formula & space group & case & functional & remark & result \\
\hline
Ba$_2$InZrSe$_5$ & Cmc2$_1$, #36 & - & r2SCAN+rVV10 & - & number of electrons in occupied 5p states per Ba atom 6.0; mean energy of the filled barium 5p states measured from the Fermi level -14.16 eV; number of electrons in occupied 5s states per In atom 1.1; mean energy of the filled indium 5s states measured from the Fermi level -7.79 eV; number of electrons in occupied 5p states per In atom 1.6; number of electrons in occupied 4d states per Zr atom 2.8 \\
LiVO(PO$_4$)·2H$_2$O & Cmce, #64 & - & r2SCAN+U & - & effective electron mass in the a direction 4.7 m0; b-axis electron effective mass 6.3 m0 \\
B$_3$NP$_2$ & Imm2, #44 & uniaxial strain ε = +1.2% along [001] & evGW@r2SCAN & - & computed band gap 1.78 eV \\
Ba$_3$Mg$_8$Zn$_3$ & Immm, #71 & - & DFT-r2SCAN & - & ε$_2$ at 0.5 eV excluding the intraband (Drude) term 78; ε$_2$ at 0.75 eV excluding the intraband (Drude) term 58; ε$_2$ at 1 eV excluding the intraband (Drude) term 46; ε$_2$ at 1.25 eV excluding the intraband (Drude) term 28; ε$_2$ at 1.5 eV excluding the intraband (Drude) term 21; ε$_2$ at 2 eV excluding the intraband (Drude) term 14 \\
palmierite-type Sr$_3$V$_2$O$_8$ & - & - & DFT-r2SCAN & - & E$_{ST}$ (electron) 0.85 eV; self-trapped electron level depth 2.04 eV; electron self-trapping energy at a metal or metalloid site 0.85 eV \\
Zr$_3$Ge & Pm$\bar{3}$n, #223 & - & DFT-HSE06 & - & electronic density of states near the Fermi level (within about 0.2 eV) 0.873 states/eV per atom \\
Mo$_2$SSe$_3$ & Pmc2$_1$, #26 & ultrathin sheet, layer count 1 & HSE06+BSE & - & exciton binding energy (lowest direct state) 0.509 eV; lowest bright exciton energy 1.587 eV \\
TiTa3Mo4 & P4/mmm & - & DFT-r2SCAN & - & G 53.5 GPa; elastic modulus (E) 149 GPa; Poisson's ratio (μ) 0.39; calculated density 12.3 g/cm^3; incompressibility K 222 GPa; universal anisotropy index A^U 0.71 \\
a-Ga$_{30}$In$_{10}$Te$_{60}$ & - & - & r2SCAN+rVV10 & a learned potential made the glass & phonon heat capacity C$_v$(500 K) in the harmonic approximation 0.226 J/g·K; phonon heat capacity C$_v$(600 K) in the harmonic approximation 0.227 J/g·K \\
Ga2Te2Se & Cc & - & DFT-r2SCAN & signs depend on the cell's orientation & second-harmonic generation coefficient d33 -109 pm/V; second-harmonic generation coefficient d31 23.9 pm/V; second-harmonic generation coefficient d32 17.8 pm/V; second-harmonic generation coefficient d11 -16.5 pm/V; second-harmonic generation coefficient d12 -7.75 pm/V; second-harmonic generation coefficient d13 -1.51 pm/V \\
BaLa2MnN4 & Cmcm & - & DFT-r2SCAN & - & d ln M/d ln V 0.45; incompressibility K 100 GPa \\
Ba$_2$Cu$_2$NpSe$_5$ & C2/m, #12 & - & DFT-HSE06 & - & computed band gap 1.26 eV \\
La$_3$ZrO & Pm$\bar{3}$m, #221 & - & AM05 & - & softest optical mode frequency at q = 0 (negative if unstable) 85.81 1/cm \\
V$_3$MoSi$_2$Ge$_2$ & Pmm2, #25 & - & DFT-r2SCAN & - & average volume per atom 14.0 Å3/atom \\
Co$_2$HfSi$_2$ & I4/mmm, #139 & -1% (110) biaxial strain & DFT-r2SCAN & without LO-TO splitting & highest Γ-point phonon frequency 553 1/cm \\
CoCrWO6 & P42nm & - & r2SCAN+U & - & computed smallest direct gap 1.38 eV; computed electronic band gap E$_g$ with SOC included 1.20 eV \\